Cs₂ScBiTe₄ (#10) / AM05 / E_form -0.91 eV atom⁻¹
NbMo₂RuN₄ (#156) / PBEsol (remark: without LO-TO splitting) / top zone-centre optical mode 617 cm^-1
Cu₂SnSiO₆ (#25), under +2.25% shear between [100] and [010] / PBEsol+SOC (remark: not the ground state) / total magnetic moment per atom 0.20 μB per atom
In2AsSb (Ima2) / PBEsol / atomic volume 31.4 Å³/atom
Ga₀.₈₁₂₅In₀.₁₈₇₅As/GaP₀.₁₂₅As₀.₈₇₅ heterojunction on GaAs(001) / HSE06+SOC / conduction band offset of the second layer with respect to the first layer 0.255 eV / valence band offset of the first layer with respect to the second layer 0.112 eV / theoretical energy gap of the first layer 1.03 eV / theoretical energy gap of the second layer 1.40 eV
C₁₆H₁₂N₄O₄Zn (#15) / r2SCAN+rVV10 / energy offset between the first and second valence bands 0.00 eV
CsKCdBr₄ (#11) / r2SCAN+rVV10 / E_form -1.60 eV atom⁻¹
Sr₃Al₂As₄ (#15), Mg-on-Al substitution / r2SCAN+rVV10 with HSE06 band edges (remark: further charges may be stable) / (0/1−) acceptor level above the valence band 0.02 eV / (0/1−) acceptor level below the conduction band 1.76 eV
Li6Ho(BO3)3 (P21/c), Li vacancy, site 4e at 0.43 0.0 0.32 / r2SCAN with HSE06 band edges (remark: further charges may be stable) / zero-phonon line for electron capture in charge state 0 4.97 eV / relaxation energy E_rel (electron capture, initial charge 0) 1.67 eV / average phonon energy ⟨ħω⟩ for electron trapping at a defect of charge 0 90 meV / HR factor S, lower limit (e⁻ capture, charge state 0) 18.5 / classical activation energy for non-radiative electron capture by a centre of charge 0 1.64 eV / free-to-bound emission peak (radiative electron capture, initial q = 0) 3.31 eV
La₁₂Co₅Sn (#71) / r²SCAN / E_form -0.14 eV atom⁻¹
In₂Se₃ (#9) / r2SCAN+rVV10 and r2SCAN / Fröhlich α (electrons) 0.554 / electron polaron stabilization energy 11 meV / electron polaron effective mass 0.15 m0 / Fröhlich coupling constant α for holes 1.11 / Eb (hole polaron) 23 meV / mean longitudinal optical phonon energy 19 meV
Yb2Co3NiSi4 (C222) / PET-OMat-S (machine-learned potential) / atomic volume 14.3 Å³/atom
Sc₂Zn₃Ga₃ (#47), interstitial Cl atom / r²SCAN (remark: with one Zn atom pushed out of its site) / volume change on inserting one Cl atom 20.8 Å^3
Zn2PBr (I-42d), neutral P-on-Br antisite, 32-atom cell / LDA (remark: doubtful: the moment doesn't fit the electron count, so bands are partly filled on this k-mesh) / total spin magnetic moment of the cell 0.663 Bohr magnetons / maximum atom-resolved spin moment 0.077 Bohr magnetons
MoMn₂ (#227) / r²SCAN / interband ε2 at 0.5 eV 77 / interband ε2 at 0.75 eV 51 / interband ε2 at 1 eV 45 / interband ε2 at 1.25 eV 44 / interband ε2 at 1.5 eV 41 / interband ε2 at 2 eV 32
KGeAs (#186) / r2SCAN+rVV10 / in-plane (ab) electron effective mass 0.11 m0 / conduction-band effective mass along c 0.18 m0